Calculated properties

Crystal & Space group & Functional & Result \\
\hline
MnSi(BO₃)₂ & R3̄ & r²SCAN+U & critical temperature for antiferromagnetic order 0.66 K; T_MFA 1.5 K; Weiss temperature -4.3 K; magnon bandwidth W 0.28 meV; maximum magnon velocity v_max 0.16 km/s; minimum spin-wave velocity 0.03 km/s \\
Fe2NiAl4 & I4/mmm & DFT-r2SCAN & critical temperature for antiferromagnetic order 1200 K; T_MFA 1360 K; magnon bandwidth W 489 meV; minimum spin-wave velocity 110 km/s \\
CsRb2MnBr5 & I4/mcm & r²SCAN+U+rVV10 & critical temperature for antiferromagnetic order 1.0 K; T_MFA 1.6 K; Weiss temperature -1.6 K; magnon bandwidth W 0.16 meV; maximum magnon velocity v_max 0.15 km/s; minimum spin-wave velocity 0.07 km/s \\
CrNbO₄ & Pbcn & DFT-r2SCAN & critical temperature for antiferromagnetic order 31 K; T_MFA 191 K; Weiss temperature -194 K \\